Computed values

1. Heusler YPd2In: r2SCAN meta-GGA superconducting gap parameter Δ 0.21 meV, superconducting gap spread 49 %, London penetration depth λL 43 nm, coherence length ξ 450 nm, renormalized Sommerfeld coefficient γ0(1 + λep) 7.3 mJ/(K² mol of formula units), spin-summed Fermi-level DOS 0.48 per eV per atom